Calculated properties

1. CaZnSbF (P4/nmm): DFT (r2SCAN) F 2p orbital occupancy per atom 5.8, occupied F 2p band center relative to the valence band maximum -7.19 eV
2. V3(PO4)2 (P-1): r²SCAN+U formation energy -2.42 eV atom⁻¹